First-principles data

Ba<sub>2</sub>BiTeO<sub>6</sub> in Fm-3m, No. 225 by DFT (r2SCAN) → Ba 5d PDOS at E<sub>F</sub> (states/eV/Ba atom) 0.010, Bi 6s PDOS at E<sub>F</sub> (states/eV/Bi atom) 0.032, Bi 6p PDOS at E<sub>F</sub> (states/eV/Bi atom) 0.30, Te 5s PDOS at E<sub>F</sub> (states/eV/Te atom) 0.39, Te 5p PDOS at E<sub>F</sub> (states/eV/Te atom) 0.046, O 2p PDOS at E<sub>F</sub> (states/eV/O atom) 0.13
In<sub>12</sub>Sn<sub>6</sub>Bi in R-3m, No. 166 by DFT (r2SCAN) → In 5s PDOS at E<sub>F</sub> (states/eV/In atom) 0.12, In 5p PDOS at E<sub>F</sub> (states/eV/In atom) 0.28, Sn 5s PDOS at E<sub>F</sub> (states/eV/Sn atom) 0.073, Sn 5p PDOS at E<sub>F</sub> (states/eV/Sn atom) 0.34, Bi 6s PDOS at E<sub>F</sub> (states/eV/Bi atom) 0.036, Bi 6p PDOS at E<sub>F</sub> (states/eV/Bi atom) 0.46
ScPd<sub>9</sub>Bi<sub>2</sub> in P4/mmm, No. 123 by DFT (r2SCAN) → Sc 3d PDOS at E<sub>F</sub> (states/eV/Sc atom) 0.23, Pd 4d PDOS at E<sub>F</sub> (states/eV/Pd atom) 0.24, Bi 6s PDOS at E<sub>F</sub> (states/eV/Bi atom) 0.033, Bi 6p PDOS at E<sub>F</sub> (states/eV/Bi atom) 0.61
Sc<sub>6</sub>CuIn<sub>2</sub> in P-62m, No. 189 by DFT (r2SCAN) → Sc 3d PDOS at E<sub>F</sub> (states/eV/Sc atom) 0.71, Cu 3d PDOS at E<sub>F</sub> (states/eV/Cu atom) 0.057, In 5s PDOS at E<sub>F</sub> (states/eV/In atom) 0.015, In 5p PDOS at E<sub>F</sub> (states/eV/In atom) 0.22